DFT results

According to r2SCAN+rVV10, lanthanum oxybromide (001) (P4/nmm)/nickel (110) (Fm$\bar{3}$m) (remark: this method missed its lab check) has an out-of-plane static permittivity of the film's bulk crystal of 11.1 and an optical permittivity ε$_{opt}$ of the film material (bulk crystal, along the film normal) of 4.27.
According to r2SCAN+rVV10, strontium fluoride (110) (Fm$\bar{3}$m)/SRO (100) (Pnma) (remark: this method missed its lab check) has an out-of-plane static permittivity of the film's bulk crystal of 6.49 and an optical permittivity ε$_{opt}$ of the film material (bulk crystal, along the film normal) of 2.18.
According to r2SCAN+rVV10, alumina (100) (C2/m)/nickel monoaluminide (110) (Pm$\bar{3}$m) (remark: this method missed its lab check) has an out-of-plane static permittivity of the film's bulk crystal of 8.03 and an optical permittivity ε$_{opt}$ of the film material (bulk crystal, along the film normal) of 3.01.
At the r2SCAN+rVV10 level, Zr$_3$GeO$_8$ (101) (I$\bar{4}$2m)/titanium aluminide (101) (P4/mmm) (remark: this method missed its lab check) shows an out-of-plane static permittivity of the film's bulk crystal of 24.4 and an optical permittivity ε$_{opt}$ of the film material (bulk crystal, along the film normal) of 4.86.